Calculated properties

Formula; Space group; Method; Direction-averaged linear CTE at 300 K (MLIP) [ppm/°C]; Average linear CTE (300–1000 K, MLIP) [ppm/°C]; Mean Grüneisen constant at 300 K using a machine-learned force field; Thermal pressure coefficient αK_T at 300 K (MLIP) [MPa/K]; MLIP-predicted coefficient of thermal expansion α_a at 300 K [ppm/°C]; MLIP-predicted axial thermal expansion coefficient α_b at 300 K [ppm/°C]
Ga3GeMg3NbNi8; Pm-3m; a learned potential, quasi-harmonic to first order, on a structure that the potential relaxed and DFT didn't; 15.2; 15.9; 2.10; 6.31; 15.2; 15.2